Simulation summary

ScHfAl4 (space group F-43m) was studied in PBEsol, where its K0 equals 109 GPa.
Al2FeIr2NiV2 (space group P-4m2, #115) was studied in r2SCAN, where its K0 equals 216 GPa.
α-CaCl2·4H2O was studied in r2SCAN+rVV10, where its K0 equals 32 GPa.
C16H6CoN10 (space group P2_1/c, #14) was studied in r2SCAN+rVV10, where its K0 equals 17 GPa.
Within r2SCAN+rVV10, Co4Pd (space group I4/m, #87) is found to have a K0 of 209 GPa.
Within r2SCAN, AgFSrTe (space group P4/nmm, #129) is found to have a K0 of 52 GPa.
InGaSb2 (space group P3m1) was studied in PBEsol, where its K0 equals 46 GPa.
Within MACE-MPA-0 (machine-learned potential), Co8Ru (space group I4/mmm) is found to have a K0 of 202 GPa.
Within r2SCAN, AlAsBeS4Zn3 (space group P2_1, #4) is found to have a K0 of 78 GPa.
Within r2SCAN, Sc5MgCu6 (space group Immm) is found to have a K0 of 90 GPa.
Within r2SCAN, GaPdPtSc (space group F-43m, #216) is found to have a K0 of 155 GPa.
Within r2SCAN, GeRhV (space group Pnma, #62) is found to have a K0 of 168 GPa.